Simulation summary

Crystal	Symmetry	Functional	Result
KLaI4	P4/mmm	BEEF-vdW	elastic stiffness c13 7.12 GPa; elastic stiffness c33 26.51 GPa; elastic stiffness c44 3.07 GPa; Poisson's ratio (Voigt–Reuss–Hill average) 0.329; aggregate compressional wave velocity VP 2.551 km s⁻¹; transverse elastic wave velocity in the polycrystal 1.287 km s⁻¹
RhPdZnGa	P4mm	PBEsol	elastic stiffness c13 165.0 GPa; elastic stiffness c33 228.2 GPa; elastic stiffness c44 88.06 GPa; direction-averaged ωp 5.360 eV; Drude ħω_p (ab-plane component) 5.681 eV; bulk resistivity × MFP, directional mean 13.29 10⁻¹⁶ Ω m²
BaSrSbI	R3m	HISS	elastic stiffness c13 14.22 GPa; elastic stiffness c33 30.21 GPa; elastic stiffness c44 12.83 GPa; Poisson's ratio (Voigt–Reuss–Hill average) 0.259; aggregate compressional wave velocity VP 2.953 km s⁻¹; transverse elastic wave velocity in the polycrystal 1.685 km s⁻¹
Cu2NiSn	P4/mmm	PBEsol	elastic stiffness c13 120.3 GPa; elastic stiffness c33 208.9 GPa; elastic stiffness c44 66.31 GPa; direction-averaged ωp 7.045 eV; Drude ħω_p (ab-plane component) 7.397 eV; ħω_p,c 6.283 eV
K2SnH6	P-3m1	LDA	elastic stiffness c13 13.55 GPa; elastic stiffness c33 42.47 GPa; elastic stiffness c44 16.47 GPa; Poisson's ratio (Voigt–Reuss–Hill average) 0.230; aggregate compressional wave velocity VP 4.085 km s⁻¹; transverse elastic wave velocity in the polycrystal 2.419 km s⁻¹
Zn5In2S8	I-4m2	PBEsol	elastic stiffness c13 47.09 GPa; elastic stiffness c33 81.11 GPa; elastic stiffness c44 38.45 GPa; Poisson's ratio (Voigt–Reuss–Hill average) 0.296; aggregate compressional wave velocity VP 4.716 km s⁻¹; transverse elastic wave velocity in the polycrystal 2.540 km s⁻¹
LiLa2AuO2Te2	P-4m2	PBEsol	elastic stiffness c13 47.63 GPa; elastic stiffness c33 76.91 GPa; elastic stiffness c44 29.44 GPa; Poisson's ratio (Voigt–Reuss–Hill average) 0.294; aggregate compressional wave velocity VP 3.798 km s⁻¹; transverse elastic wave velocity in the polycrystal 2.053 km s⁻¹
YSi2NbO8	I-4	PBEsol	elastic stiffness c13 142.9 GPa; elastic stiffness c33 296.5 GPa; elastic stiffness c44 78.12 GPa; Poisson's ratio (Voigt–Reuss–Hill average) 0.309; aggregate compressional wave velocity VP 8.320 km s⁻¹; transverse elastic wave velocity in the polycrystal 4.371 km s⁻¹
LaZnGa2	P4/mmm	HSE06	elastic stiffness c13 36.67 GPa; elastic stiffness c33 118.6 GPa; elastic stiffness c44 47.58 GPa; Poisson's ratio (Voigt–Reuss–Hill average) 0.214; aggregate compressional wave velocity VP 4.250 km s⁻¹; transverse elastic wave velocity in the polycrystal 2.565 km s⁻¹
IrPtAl2	P4/mmm	PBEsol	elastic stiffness c13 175.1 GPa; elastic stiffness c33 306.6 GPa; elastic stiffness c44 105.0 GPa; Poisson's ratio (Voigt–Reuss–Hill average) 0.300; aggregate compressional wave velocity VP 5.254 km s⁻¹; transverse elastic wave velocity in the polycrystal 2.808 km s⁻¹